Calculations on Rh3NiSc2 (R-3m) with r2SCAN meta-GGA yield a mean Bader charge (Sc) of 1.59 e, a mean Bader charge (Ni) of -0.31 e and a mean Bader charge (Rh) of -0.96 e.

Calculations on LuZn2In (Fm-3m) with HSE06 hybrid DFT yield a bulk modulus of 62 GPa.

With r2SCAN meta-GGA, we obtain for MgNi2P2 (I4/mmm) a shear modulus of 45.8 GPa, a Young's modulus of 124 GPa, a Poisson ratio of 0.36, a density of 5.16 g/cm³, a hydrostatic bulk modulus of 143 GPa and a universal anisotropy index of 1.1.

With r2SCAN meta-GGA, we obtain for interstitial C (C_i) diffusion in rutile TiO2 (P42/mnm) (4+ charge state) a migration barrier (along [0 0 1]) of 0.85 eV and a upper bound on the migration barrier (in all three dimensions) of 1.96 eV.

Calculations on the a-Ta0.9Pr0.1O2.4/GaN interface with r²SCAN with hybrid band edges (remark: a learned potential made the glass; 4f levels left out) yield a hole barrier of 1.084 eV.

With r2SCAN meta-GGA, we obtain for CdCN2 (R-3m) (+3% (11-20) biaxial strain) a lowest optical phonon at the zone centre (negative if imaginary) of 142.9 cm⁻¹.

With r2SCAN meta-GGA, we obtain for Al2Co3Hf (P-3m1) a net moment of 0.0 μB per atom.

With r²SCAN+rVV10, we obtain for MnAcCsTe3 (P21/m) a field gradient Vzz (Cs) of -3.30 ×10²¹ V/m², a field gradient's asymmetry (Cs) of 0.21, a quadrupole coupling size (Cs) of 0.274 MHz, a highest NQR line (Cs) of 0.058 MHz, a field gradient Vzz (Mn) of -2.23 ×10²¹ V/m² and a field gradient's asymmetry (Mn) of 0.42.